| Formula | Space group | Functional | Density ρ [g/cm3] | Energy relative to competing phases [meV atom⁻¹] | Cohesive energy Ec [eV atom⁻¹] | Density of states at the Fermi level [per eV per atom] |
|---|---|---|---|---|---|---|
| Si26C27P | F-43m | r²SCAN | 3.25 | 19 | 6.39 | 0.05 |